Computed values

| Compound | Symmetry | Method | Result |
|---|---|---|---|
| AgBa2Sb | Fm-3m, #225 | r2SCAN+rVV10 | conventional cell volume (16 atoms) 563.4 Å³ |
| Zn4CdPd2Rh2Ni | P4/mmm, #123 | r2SCAN meta-GGA | cell volume (Z = 1) 137.9 Å³; volume per atom 13.79 Å³ |
| CoZr2P | P2_1/m, #11 | r2SCAN meta-GGA | volume of the conventional unit cell 133.0 Å³; number of formula units Z 2 |
| Fe7Li5O12 | C2, #5 | r2SCAN+U | conventional cell volume (Z = 2) 435.8 Å³; volume per atom 9.080 Å³ |
| LiAuY | Cm, #8 | HISS | conventional cell volume (12 atoms) 250.9 Å³ |
| AlGaAsSb | R3m, #160 | DFT (PBE) | unit cell volume (hexagonal axes) 324.5 Å³; number of formula units Z 3; volume per atom 27.04 Å³ |
| Ga2Hf | Imma, #74 | r2SCAN meta-GGA | volume of the unit cell 204.1 Å³; number of formula units Z 4 |
| In2TiLa5N2 | I4/mmm, #139 | DFT (PBEsol) | unit-cell volume (20 atoms) 476.6 Å³ |